At the HSE level, Ca2MoInN (space group P4/mmm) shows a cell volume (5 atoms) of 104.6 Å³ and a volume per atom of 20.91 Å³.
According to GGA-PBE, TiAl3-type InPd3 has a cell volume (8 atoms) of 131.5 Å³.
According to r2SCAN+D4, HgI2 (space group Pmn21, #31) has a cell volume of 244.9 Å³ and a number of formula units Z of 2.
At the GGA-PBEsol level, WMoN2 (space group P-6m2) shows a cell volume of 40.00 Å³ and a number of formula units Z of 1.
At the HSE level, Rb2ZnSn (space group Cmcm, #63) shows a cell volume of 646.9 Å³ and a number of formula units Z of 4.
At the SCAN level, A-La2O3 shows a cell volume (Z = 1) of 81.50 Å³.
According to HSE, InGa3N4 (space group P-43m) has a cell volume of 98.56 Å³ and a number of formula units Z of 1.
According to EAM (force field), beta-CoAl has a cell volume (Z = 1) of 26.15 Å³.
According to r²SCAN, LaSc2In2N5 (space group C2/m) has a cell volume of 267.4 Å³ and a number of formula units Z of 2.
At the optB86b-vdW level, rock-salt YSb shows a cell volume of 233.8 Å³, a number of formula units Z of 4 and a volume per atom of 29.23 Å³.
According to HSE, K2SiF2Br2Cl2 (space group Fmmm, #69) has a cell volume (Z = 4) of 927.9 Å³.
According to rVV10, SrCaP (space group P2/m, #10) has a cell volume of 226.9 Å³, a number of atoms in the cell of 6 and a volume per atom of 37.82 Å³.